With DFT (r2SCAN), we obtain for ThCr2Si2-type Co2LaSi2 (I4/mmm) a formation energy from the elements of -0.65 eV atom⁻¹.

Calculations on Rb3YF6 (I4/mmm) with hybrid DFT (HSE06) yield a formation energy from the elements of -3.35 eV atom⁻¹.

With r2SCAN+rVV10, we obtain for AsCsIn (P4/nmm) a formation energy from the elements of -0.47 eV atom⁻¹.

Calculations on NiAs-type IrSn (P63/mmc) with DFT-PBE yield a formation energy from the elements of -0.20 eV atom⁻¹.

Calculations on BaNiP2 (Cmcm) with DFT (r2SCAN) yield a formation energy from the elements of -0.91 eV atom⁻¹.

Calculations on NaNb2O4 (Pmm2) with DFT (r2SCAN) yield a formation energy from the elements of -2.55 eV atom⁻¹.

Calculations on EuCuBeSi2 (I-4m2) with DFT-PBE yield a formation energy from the elements of -0.43 eV atom⁻¹.

With DFT (r2SCAN), we obtain for dicalcium hexaborate (Ca2B6O11) (P21/c) a formation energy from the elements of -2.86 eV atom⁻¹. When Ca2B6O11 (phase not stated) is measured, the formation enthalpy is -1290 kcal/mol (single crystal, 298 K).

With DFT (r2SCAN), we obtain for CuMnSe2Tl (I-4m2) a formation energy from the elements of -0.60 eV atom⁻¹.

With DFT (r2SCAN), we obtain for BaIn2Pb2Yb (P-6m2) a formation energy from the elements of -0.58 eV atom⁻¹.

Calculations on AsClSi (Pmn21) with rev-vdW-DF2 yield a formation energy from the elements of -0.55 eV atom⁻¹.

Calculations on NaPb2RbSe3 (P-1) with r2SCAN+rVV10 yield a formation energy from the elements of -0.91 eV atom⁻¹.

Calculations on IrLiLu2 (Fm-3m) with DFT (r2SCAN) yield a formation energy from the elements of -0.69 eV atom⁻¹.

With r2SCAN+rVV10, we obtain for AgAsLi2 (F-43m) a formation energy from the elements of -0.51 eV atom⁻¹.

With hybrid DFT (HSE06), we obtain for F6Fr2NaY (Fm-3m) a formation energy from the elements of -3.41 eV atom⁻¹.

With DFT (LDA), we obtain for Ag2AlInTe4 (I-4) (1 + 1 superlattice) a formation energy from the elements of -0.25 eV atom⁻¹.

Calculations on Al2Ba2Fe2H13 (P1) with DFT (r2SCAN) yield a formation energy from the elements of -0.32 eV atom⁻¹.

Calculations on double perovskite barium zinc tungstate with DFT (r2SCAN) yield a formation energy from the elements of -2.71 eV atom⁻¹.

With DFT (r2SCAN), we obtain for Cl2Li4NNi (Immm) a formation energy from the elements of -1.22 eV atom⁻¹.

With r2SCAN+rVV10, we obtain for Be3B2C4N4 (C2) a formation energy from the elements of 0.04 eV atom⁻¹.

With r2SCAN+rVV10, we obtain for β-thallium(I) tellurite a formation energy from the elements of -1.00 eV atom⁻¹.

With r2SCAN+rVV10, we obtain for PdSeTe (P3m1) a formation energy from the elements of -0.34 eV atom⁻¹.

Calculations on Ba3H2I2Te (I4mm) with DFT (r2SCAN) yield a formation energy from the elements of -1.55 eV atom⁻¹.

Calculations on GaMn2NTi (P4/mmm) with DFT (r2SCAN) yield a formation energy from the elements of -0.67 eV atom⁻¹.